Simulation summary

## Mg3RhPd (space group Cmcm)
DFT (r2SCAN) results
calculated energy gap: 0.00 eV

## monoclinic BiSrBaCs3O6 (space group C2, #5)
hybrid DFT (HSE06) results
calculated energy gap: 2.93 eV

## monoclinic C3H12Ag2Br2N6S3 (space group P2/c, #13)
hybrid DFT (HSE06) results
calculated energy gap: 3.98 eV

## LiAc(CO3)2 (space group C2/c)
hybrid DFT (HSE06) results
calculated energy gap: 7.19 eV

## Ag2SnGeBr6 (space group R3), -1.5% uniaxial strain along [0001]
DFT (r2SCAN) results
calculated energy gap: 2.92 eV

## Mn2CoS2O4 (space group Cm), +1.6% uniaxial strain along [010]
rVV10 results
calculated energy gap: 0.00 eV

## tetragonal Pt2RuFe (space group P4/mmm, #123)
PBEsol+SOC results
calculated energy gap: 0.00 eV

## Pt3S3TeSe2 (space group Cm), -1.6% biaxial strain in the (001) plane
DFT (PBEsol) results
calculated energy gap: 0.00 eV

## monoclinic In2Cu8Sb (space group C2/m, #12)
DFT (r2SCAN) results
calculated energy gap: 0.00 eV

## monoclinic WHfSe4 (space group P2/m, #10), +1.5% (001) biaxial strain
hybrid DFT (HSE06) results
calculated energy gap: 0.00 eV

## tetragonal V2TaTiGe2 (space group P4mm, #99)
DFT (PBEsol) results
calculated energy gap: 0.00 eV

## triclinic C7H5NO5 (space group P-1, #2), (001) in-plane biaxial strain of +1.5%, no out-of-plane cell relaxation
r²SCAN+D3(BJ) results
calculated energy gap: 2.79 eV

## Ga3GeCN3 (space group Pm), on the lattice of Ga3SiCN3
hybrid DFT (HSE06) results
calculated energy gap: 3.54 eV

## monoclinic Al4GaIn3SbAs7 (space group Pm, #6)
r²SCAN0 results
calculated energy gap: 1.69 eV

## orthorhombic Cs2TiO8P2 (space group Pnma, #62)
hybrid DFT (HSE06) results
calculated energy gap: 5.64 eV

## tetragonal Au2Dy5Sb (space group I4/mcm, #140)
DFT (r2SCAN) results
remark: 4f levels left out
calculated energy gap: 0.00 eV